When Na2SnCl6 (space group P312) is calculated with r²SCAN, the unit cell volume is 238.0 Å³ and the number of formula units Z is 1. We ran PET-OMat-S (machine-learned potential) on BaCuSnTe4 (space group I-4) and found that its unit cell volume (Z = 2) is 473.8 Å³.